DFT results

Q: What does GGA-PBEsol give for LiSr4Bi3O12 in No. 229?
A: The volume of the unit cell is 579.3 Å³ and the number of formula units Z is 2.